ScZrF7 (Cmmm) by r²SCAN → unit-cell volume (Z = 4) 501.5 Å³
UNa2TeO7 (Ama2) by r²SCAN → unit cell volume (Z = 4) 590.5 Å³
CdZnTe2 (R3m) by BEEF-vdW → volume of the unit cell (hexagonal axes) 808.6 Å³, number of atoms in the cell 24
ordered Hf0.5Ti0.5Ru (P4/mmm) by r²SCAN → cell volume (4 atoms) 62.71 Å³